Computed values

Q: What does MS1 give for Be2SnSiAs4 (space group I-4)?
A: The cell volume V (16 atoms) is 330.5 Å³ and the volume per atom is 20.66 Å³.